Formula	Space group	System	Functional	Remark	Result
RbDyO2	R-3m	interstitial Dy	HSE06 hybrid DFT	4f levels left out	transition level (+3/+1) above Ev 3.69 eV; transition level (+3/+1) below Ec 1.39 eV
stannite CuZn2GaSe4	I-42m	Cu vacancy	DD-RSH-CAM	-	acceptor level (0/-1) above Ev 0.06 eV; acceptor level (0/-1) below Ec 2.37 eV
orthorhombic SrO2	Pnma	F at the O position, 4c (0.37, 0.25, 0.57)	DD-RSH-CAM	further charges may be stable	acceptor level (0/-1) above Ev 2.42 eV; acceptor level (0/-1) below Ec 4.39 eV
Lu3Ga5O12	Ia-3d	interstitial Lu	HSE06 hybrid DFT	further charges may be stable	transition level (+3/+1) above Ev 4.03 eV; transition level (+3/+1) below Ec 1.17 eV; donor level (+1/0) above Ev 5.18 eV; donor level (+1/0) below Ec 0.03 eV
baddeleyite-type HfO2	-	complex formed by Nb at the Hf position and N at the O position	HSE06 hybrid DFT	N_O–Nb_Hf(+6) may not be converged	transition level (+6/+5) above Ev 0.46 eV; transition level (+6/+5) below Ec 5.23 eV
orthorhombic TaTlS3	Pnma	Ta interstitial	HSE06 hybrid DFT	further charges may be stable	double donor level (+2/+1) above Ev 1.07 eV; double donor level (+2/+1) below Ec 0.02 eV; donor level (+1/0) above Ev 1.09 eV; donor level (+1/0) below Ec 0.00 eV
rhombohedral AlLiK2H6	R-3m	Li interstitial	r2SCAN with HSE06 band edges	-	donor level (+1/0) above Ev 3.59 eV; donor level (+1/0) below Ec 0.10 eV
corundum (Al2O3)	-	complex formed by a Cu interstitial defect and La at the Al position	HSE06 hybrid DFT	La_Al–Cu_i(+2) is lower with its parts further apart	triple donor level (+3/+2) above Ev 0.94 eV; triple donor level (+3/+2) below Ec 7.17 eV; double donor level (+2/+1) above Ev 2.69 eV; double donor level (+2/+1) below Ec 5.42 eV
rhombohedral Ba6SrZrB6O18	R-3	La at the Sr position	HSE06 hybrid DFT	further charges may be stable	donor level (+1/0) above Ev 5.09 eV; donor level (+1/0) below Ec 0.79 eV
La2MgTiO6	P21/c	O vacancy, site 4e at 0.33 0.22 0.04	DD-RSH-CAM	further charges may be stable	double donor level (+2/+1) above Ev 4.00 eV; double donor level (+2/+1) below Ec 2.23 eV; donor level (+1/0) above Ev 4.69 eV; donor level (+1/0) below Ec 1.54 eV
orthorhombic GaMg2PN4	Pmn21	N vacancy defect, 4b (0.22, 0.81, 0.09)	HSE06 hybrid DFT	further charges may be stable	triple donor level (+3/+2) above Ev 0.51 eV; triple donor level (+3/+2) below Ec 3.54 eV; double donor level (+2/+1) above Ev 0.57 eV; double donor level (+2/+1) below Ec 3.48 eV; donor level (+1/0) above Ev 2.34 eV; donor level (+1/0) below Ec 1.70 eV
alpha-quartz SiO2	P3221	Zr on Si's site next to Zr on Si's site	PBE0	-	donor level (+1/0) above Ev 1.12 eV; acceptor level (0/-1) above Ev 7.36 eV